Simulation summary

## T′-phase lanthanum cuprate (La2CuO4), +2% equibiaxial strain in (001), other strain components zero
PBEsol+DMFT results
remark: doubtful: the run may have ended in a false, metastable or unconverged electronic or spin state
linear specific heat coefficient γ: 2.142 mJ/(mol K²)

## rubidium platinum oxide (Rb₄PtO₄) (I4/m, no. 87)
r²SCAN results
energy above hull (E_hull): 9 meV per atom
E_coh: 3.44 eV per atom
Fermi-level density of states: 0.47 per eV per atom
band value of the electronic specific heat coefficient: 9.90 mJ/(mol K²)
calculated density: 5.36 g cm⁻³
heat of formation with spin-orbit effects included: -1.224 eV per atom

## glassy Si-P-Al-O (cation ratio Si:P:Al = 59:25:16)
r²SCAN+rVV10 results
remark: a learned potential made the glass
phonon entropy at 300 K: 1.72 k_B per atom
zero-point vibrational energy: 104 meV per atom

## Cu3 O2 S2 Sr1 (Amm2, no. 38)
PBEsol+DMFT results
linear specific heat coefficient γ: 3.728 mJ/(mol K²)

## La₄IrGa₃ intermetallic (Pmm2, no. 25)
r²SCAN results
energy above hull (E_hull): 37 meV per atom
E_coh: 4.62 eV per atom
Fermi-level density of states: 0.93 per eV per atom
band value of the electronic specific heat coefficient: 17.52 mJ/(mol K²)
calculated density: 7.40 g cm⁻³
heat of formation with spin-orbit effects included: -0.698 eV per atom

## non-crystalline tantalum-niobium-aluminum (59 at.% Ta, 23 at.% Nb and 18 at.% Al)
r²SCAN results
remark: a learned potential made the glass; some cells are partly ordered
DOS(E_F): 0.75 per eV per atom
γ_band: 2.2 ×10⁻⁴ k_B/K per atom

## MgZnAl2 (I4/mmm)
r²SCAN results
energy above hull (E_hull): 93 meV per atom
E_coh: 2.56 eV per atom
Fermi-level density of states: 0.34 per eV per atom
band value of the electronic specific heat coefficient: 3.20 mJ/(mol K²)
calculated density: 3.50 g cm⁻³

## neodymium ruthenium germanide (Nd₂Ru₃Ge₅) (Ibam, no. 72)
r²SCAN results
energy above hull (E_hull): 0.0 meV per atom
Fermi-level density of states: 0.16 per eV per atom
band value of the electronic specific heat coefficient: 3.7 mJ/(mol K²)
calculated density: 8.73 g cm⁻³